r²SCAN predicts that Hf₄AuC₂As [P6̄m2, no. 187] has an unscreened Drude plasma energy of 3.64 eV, a smallest eigenvalue of the unscreened plasma frequency tensor of 1.24 eV, a first (lowest) plasmon energy of 18.98 eV, a LSPR quality factor −ε′/ε″ (λ = 633 nm) of 0.10, a solar absorptance of an opaque sample of 46 % and a visible light transmittance of a 10 nm film of 42 %.